First-principles data

compound & symmetry & functional & result \\
\hline
LiErGe & P-62m & DFT-r2SCAN & states at the Fermi level 0.043 per eV per atom \\
Al$_2$Zn$_2$Ba & I4/mmm, no. 139 & DFT-r2SCAN & colour CIELAB (L*) 80; colour CIELAB (a*) -3; colour CIELAB (b*) 3; colour CIELAB (C*) 4 \\